First-principles data

Calculations on monoclinic Tm4Ni2InGe4 (C2/m, #12) with r2SCAN yield an unscreened Drude plasma frequency ħω_p of 2.55 eV, a smallest eigenvalue of the unscreened plasma frequency tensor of 2.11 eV, an energy of the lowest-lying plasmon of 15.54 eV, a total solar absorptance of an opaque surface of 49 %, a visible light transmittance of a 10 nm film of 23 % and a bandwidth of hyperbolic dispersion of 0.00 eV.